DFT results

## ThVO4Br (space group Cmcm)
r²SCAN results
ε∞ (r2SCAN): 4.27